Calculated properties

At the PBEsol level, RbN$_{3}$ (P4/mmm) shows a volume of the conventional unit cell of 76.77 Å³, a number of atoms in the cell of 4 and a volume per atom of 19.19 Å³. According to r²SCAN+rVV10, Ag$_{3}$SbS$_{4}$ (Pmn2$_{1}$) has a volume of the conventional unit cell of 379.7 Å³ and a number of formula units Z of 2. At the LDA level, ZnGeSe (P3m1) shows a volume of the conventional unit cell of 57.24 Å³ and a number of formula units Z of 1. At the r2SCAN level, Mo shows a volume of the conventional unit cell (2 atoms) of 31.41 Å³. According to r²SCANh, AlSiCN (P3m1) has a volume of the conventional unit cell (Z = 1) of 42.24 Å³. According to r²SCAN+U, WMnYRbO$_{6}$ (P2$_{1}$) has a volume of the conventional unit cell of 283.2 Å³, a number of formula units Z of 2 and a volume per atom of 14.16 Å³. According to r2SCAN, Ni$_{3}$CoGe$_{4}$ (P2$_{1}$/m) has a volume of the conventional unit cell (Z = 2) of 210.6 Å³ and a volume per atom of 13.16 Å³. According to PBEsol, KNa5Sb2 (P3m1) has a volume of the conventional unit cell of 246.6 Å³ and a number of atoms in the cell of 8. According to PET-MAD-S 1.6+D3(BJ) (machine-learned potential), SnSi$_{2}$O$_{6}$ (C222) has a volume of the conventional unit cell of 289.0 Å³ and a number of formula units Z of 2. According to r²SCAN+rVV10, SnO (Pmn2$_{1}$) has a volume of the conventional unit cell (4 atoms) of 76.08 Å³. According to PBE+D3, In3AlSb4 (P3m1) has a volume of the conventional unit cell of 270.4 Å³ and a number of formula units Z of 1. At the LDA level, W2MnRu (Fm-3m) shows a volume of the conventional unit cell of 218.9 Å³, a number of atoms in the cell of 16 and a volume per atom of 13.68 Å³. At the r2SCAN level, Ni$_{5}$AgCo$_{2}$ (P2) shows a volume of the conventional unit cell (8 atoms) of 91.52 Å³. At the TPSS level, Al$_{2}$GaN$_{3}$ (P3m1) shows a volume of the conventional unit cell of 65.40 Å³, a number of formula units Z of 1 and a volume per atom of 10.90 Å³. According to SOGGA11, AlRhTa$_{4}$ (I422) has a volume of the conventional unit cell of 209.5 Å³ and a number of formula units Z of 2. According to PBEsol, Al$_{4}$In$_{2}$N$_{3}$P$_{3}$ (P3m1) has a volume of the conventional unit cell of 199.6 Å³, a number of formula units Z of 1 and a volume per atom of 16.64 Å³. According to PBEsol, AuBiV2O6 (Pmm2) has a volume of the conventional unit cell of 128.7 Å³ and a number of formula units Z of 1. According to BEEF-vdW, Ru$_{2}$TaMg (Fm$\bar{3}$m) has a volume of the conventional unit cell of 247.4 Å³ and a number of atoms in the cell of 16. According to r²SCAN+rVV10, orthorhombic K₂BaMgSb₂ (Pmc2₁) has a volume of the conventional unit cell (Z = 2) of 424.3 Å³. At the r2SCAN level, CuPt (P$\bar{6}$m2) shows a volume of the conventional unit cell of 27.32 Å³ and a number of atoms in the cell of 2. According to r2SCAN, L12 Cu$_{3}$Pt has a volume of the conventional unit cell (Z = 1) of 50.01 Å³. According to r²SCAN+rVV10, GdK$_{3}$P$_{2}$ (Ibam) has a volume of the conventional unit cell of 824.6 Å³ and a number of atoms in the cell of 24. At the r2SCAN level, LuBa$_{2}$Si$_{2}$O$_{6}$F$_{3}$ (P4/mmm) shows a volume of the conventional unit cell of 491.1 Å³ and a number of atoms in the cell of 28. At the PBEsol level, α-cristobalite SiO2 (P41212) shows a volume of the conventional unit cell (12 atoms) of 175.7 Å³. At the r2SCAN level, Rb2PdCdHgCl8 (Cm) shows a volume of the conventional unit cell of 717.3 Å³, a number of atoms in the cell of 26 and a volume per atom of 27.59 Å³. At the rigid-ion Morse (force field) level, pyrite-type SnO$_{2}$ shows a volume of the conventional unit cell of 133.3 Å³, a number of formula units Z of 4 and a volume per atom of 11.11 Å³. According to MACE-MPA-0 (machine-learned potential), Bi$_{2}$Mg (Cmcm) has a volume of the conventional unit cell (Z = 4) of 349.4 Å³. At the LDA level, AlSb shows a volume of the conventional unit cell (8 atoms) of 227.4 Å³ and a volume per atom of 28.43 Å³. At the r²SCAN+rVV10 level, C$_{15}$H$_{16}$O$_{3}$S (Pc) shows a volume of the conventional unit cell of 626.5 Å³ and a number of atoms in the cell of 70. According to PET-MAD-S 1.6 (machine-learned potential), ScInGaAlS6 (Cm) has a volume of the conventional unit cell (Z = 2) of 447.4 Å³. At the HSE06+D3(BJ) level, Zr$_{2}$W$_{2}$S$_{7}$Se (P3m1) shows a volume of the conventional unit cell of 228.8 Å³ and a number of atoms in the cell of 12. At the r²SCAN+SOC level, SnCu$_{5}$ (R32) shows a volume of the conventional unit cell (hexagonal axes, Z = 3) of 236.4 Å³.